Calculated properties

MnC5O5I (Cmcm)
functional: r²SCAN+U+rVV10
energy above hull: 478 meV/atom
density: 2.61 g/cm³
formation energy with spin-orbit coupling: -0.644 eV/atom

chromous bromide (C2/m, No. 12)
functional: r²SCAN+U+rVV10
energy above hull: 0.0 meV/atom
density: 4.39 g/cm³
experiment: density 4.356 g/cm³ (monoclinic, directly observed density)

NaSr₂DyF₈ (I4̄m2, No. 119)
functional: r²SCAN
remark: 4f levels left out
energy above hull: 25 meV/atom
density: 4.83 g/cm³

ZnInGaTe₂Se₂ (C2, No. 5)
functional: r²SCAN+rVV10
energy above hull: 28 meV/atom
cohesive energy: 3.13 eV/atom
density: 5.47 g/cm³
formation energy with spin-orbit coupling: -0.584 eV/atom